Within DFT (r2SCAN), V2Cr3Si (space group P4_2/mmc, #131) is found to have a net moment of 0.00 μB/formula unit.
Gd4PtHg2Ga (space group Pmmm, #47) was studied in hybrid DFT (HSE06) (remark: another spin order may be lower), where its net moment equals 29.21 μB/formula unit.
Within DFT-PBEsol, YMn6Si4Ge2 (space group P6/mmm) (remark: another spin order may be lower) is found to have a net moment of 10.72 μB/formula unit.
Within PBE+U, Y3CrO6 (space group Cmc2_1, #36) (remark: another spin order may be lower) is found to have a net moment of 3.0 μB/formula unit.
Within r2SCAN+U, KNaVO3 (space group C2/c, #15) is found to have a net moment of 1.00 μB/formula unit.
Within DFT (r2SCAN), Mn5Fe2S8 (space group P2, #3) is found to have a net moment of 5.00 μB/formula unit.
Within r2SCAN+rVV10, Na15SrO(CN2)7(OH) (space group Cm, #8) is found to have a net moment of 0.00 μB/formula unit.
Within LAK, HfCrN2 (space group P4/mmm, #123) (remark: another spin order may be lower) is found to have a net moment of 3.05 μB/formula unit.
Within LDA (VWN), ZrMoS2Te2 (space group P-6m2, #187) is found to have a net moment of 0.00 μB/formula unit.
NaInGeTe4 (space group I-4, #82) was studied in DFT-PBEsol, where its net moment equals 0.00 μB/formula unit.
Within MS2, cubic perovskite CaFeO3 (space group Pm-3m) (remark: doubtful: the k-mesh, or the interpolation on it, may be too coarse) is found to have a net moment of 3.44 μB/formula unit.
Within hybrid DFT (HSE06), Mn5CoZn4 (space group P4/mmm, #123) (remark: another spin order may be lower) is found to have a net moment of 21.87 μB/formula unit.
Within vdW-DF-C09, Ta4Nb4CoRu (space group Cmmm, #65) is found to have a net moment of 0.33 μB/formula unit.
Within DFT (r2SCAN), NaCaP (space group F-43m, #216) is found to have a net moment of 0.00 μB/formula unit.
Within DFT (r2SCAN), MoGe2 (space group Pnma, #62) is found to have a net moment of 0.00 μB/formula unit.
TmYO2Cl2 (space group P3m1) was studied in r2SCAN+D4 (remark: 4f moments left out), where its net moment equals 0.00 μB/formula unit.
Within DFT (r2SCAN), γ-Y2Si2O7 is found to have a net moment of 0.00 μB/formula unit.
Within DFT (r2SCAN), Pd2TiIn (space group Fm-3m) is found to have a net moment of 0.00 μB/formula unit.
CsRb2Au3As2 (space group R-3m) was studied in r2SCAN+rVV10, where its net moment equals 0.00 μB/formula unit.
Within DFT (r2SCAN), Mn23B6 (space group Fm-3m, #225) (remark: the magnetic order is undecided) is found to have a net moment of 6.65 μB/formula unit.
KEuHfCrO6 (space group F-43m) was studied in DFT-PBEsol (remark: another spin order may be lower), where its net moment equals 8.0 μB/formula unit.
CdBiP (space group C2, #5) was studied in r2SCAN+rVV10, where its net moment equals 0.00 μB/formula unit.
Within DFT-PBEsol, Mg3Pr (space group Fm-3m) (remark: other calculations of this phase find no net moment) is found to have a net moment of 2.36 μB/formula unit.
Within DFT (r2SCAN), SrSn2O5 (space group C2/c, #15) is found to have a net moment of 0.00 μB/formula unit.